Formula	Space group	System	Method	Remark	Result
KCd2BO3BrCl	R3	same cell size and shape as RbCd2BO3BrCl	DFT-r2SCAN	-	computed smallest direct gap 3.708 eV
Hf2FeZn	P4/mmm	-	DFT-r2SCAN	-	net magnetic moment μ 0.1 Bohr magnetons per atom
amorphous In68Ga32 oxide	-	-	r2SCAN+rVV10	a learned potential made the glass	density ρ 6.37 g/cm^3
HfTa2Al2	P4/mbm	-	DFT-r2SCAN	-	ε′(633 nm) 6.7; imaginary part of the dielectric constant at a wavelength of 633 nm 14
La4RhSn2	P21/m	-	DFT-r2SCAN	-	total ms (with SOC) 0.36 μB per formula unit
La2Mg15Ag2	R-3m	-	DFT-r2SCAN	-	Mg–Mg nearest-neighbor distance 2.95 Å; Ag–Ag nearest-neighbor distance 2.99 Å; shortest La–Ag distance 3.49 Å
In0.3125Ga0.6875N/In0.125Al0.875N heterojunction, (10−10) orientation, at the in-plane lattice constant of ZnO	-	-	HSE06+SOC	this method failed a lab check: barrier for holes	band offset VBM(In0.3125Ga0.6875N) − VBM(In0.125Al0.875N) 0.621 eV
CsRbPdSe2(100)	Imm2	3.8 Å thick film	r2SCAN+SOC	doubtful: it includes the strain energy of another functional's geometry	γ_surf 0.5 J m-2